formula & symmetry & case & theory & remark & result \\
\hline
monoclinic TiAs₂ & C2/m, No. 12 & - & r2SCAN meta-GGA & - & per-atom electron population of the occupied Ti(3d) states 3.0; centroid of the occupied Ti 3d PDOS (EF = 0) -2.29 eV; per-atom electron population of the occupied As(4s) states 1.7; centroid of the occupied As 4s PDOS (EF = 0) -11.29 eV; per-atom electron population of the occupied As(4p) states 3.5; centroid of the occupied As 4p PDOS (EF = 0) -3.76 eV \\
rhombohedral GeSb₂Te₄ (0001)/rhombohedral Bi₂Te₃ (0001) interface & - & - & r2SCAN+rVV10 & - & work per unit area to separate the interface into two free surfaces 0.33 J m-2; shortest film–substrate distance 3.88 Å \\
tetragonal K₃CmF₈ & I4/mmm, No. 139 & - & r2SCAN meta-GGA & - & average Bader volume per K atom 18.7 Å^3; ⟨V_Bader⟩(Cm) 13.8 Å^3; average Bader volume per F atom 15.5 Å^3 \\
orthorhombic TiFeNiIr & Pmmm, No. 47 & - & r2SCAN + SOC & - & spin magnetization μ₀M 0.61 T \\
RuGe & Pnma & - & r2SCAN meta-GGA & - & CIE 1976 lightness 75; CIELAB a* 0.00; yellowness (b*) -1; C* 1 \\
rhombohedral YBiCr₂O₆ & R3, No. 146 & - & r2SCAN+U & - & per-atom electron population of the occupied Y(4d) states 1.1; occupied Y 4d band center relative to the valence band maximum -3.83 eV; per-atom electron population of the occupied Bi(6s) states 1.8; occupied Bi 6s band center relative to the valence band maximum -8.63 eV; per-atom electron population of the occupied Bi(6p) states 1.3; occupied Bi 6p band center relative to the valence band maximum -4.45 eV \\
amorphous (Ga₂O₃)₀.₆₄(In₂O₃)₀.₃₆ & - & - & r2SCAN+rVV10 & a learned potential made the glass & ⟨Z*⟩ of Ga 2.94 e; ⟨Z*⟩ of In 3.25 e; ⟨Z*⟩ of O -2.05 e \\
Pd4Cu3Zn & I4/mmm & - & r2SCAN meta-GGA & - & ħω_p 5.68 eV; rms electron group velocity at EF 8.58 ×10⁵ m/s; ρλ 13.4 ×10⁻¹⁶ Ω m²; minimum unscreened plasma frequency 5.63 eV; maximum plasma frequency 5.79 eV; resistivity scaling figure of merit ρλ for the best axis 12.8 ×10⁻¹⁶ Ω m² \\
BiMg2MnO6 & R3 & - & HSE06 hybrid DFT & - & calculated band gap 0.65 eV \\
rhombohedral Nb₂IrCo₃ & R3̄m, No. 166 & - & PBEsol+DMFT & - & largest local d moment surviving at long times in the paramagnet 0.330 μ_B; maximum equal-time d-shell moment 1.750 μ_B; mass enhancement m*/m 1.391 \\
C-type Y₂O₃ & - & (Si_Y + Oᵢ) complex & HSE06 hybrid DFT & - & (+1/-1) level relative to the valence band maximum 1.79 eV; (+1/-1) level's depth below the conduction band minimum 3.87 eV; (-1/-3) level relative to the valence band maximum 5.27 eV; (-1/-3) level's depth below the conduction band minimum 0.39 eV \\
LiO & P-6m2 & at 12 GPa & GGA-PBEsol & - & lowest zone-center optical phonon frequency (negative if imaginary) 266.2 1/cm; κ_lat ⊥ c at 300 K 14.27 W m-1 K-1 \\
cubic ordered Mg₀.₂₅Cd₀.₇₅Se & P4̄3m, No. 215 & Ni_Mg defect, at the allowed chemical potentials that minimize its formation energy & r2SCAN+rVV10 with HSE06 band edges & - & formation energy with the Fermi level at midgap 0.63 eV \\
KLaGa2I6 & R3 & - & r2SCAN+rVV10 & - & calculated band gap 2.12 eV \\
triclinic LiBe₅NOF₁₂ & P1, No. 1 & - & r2SCAN+rVV10 & - & cell volume per atom 11.4 Å³ per atom \\
ZrBi2 & C2/m & - & r2SCAN+rVV10 & - & average Bader volume per Zr atom 17.2 Å^3; average Bader volume per Bi atom 32.4 Å^3 \\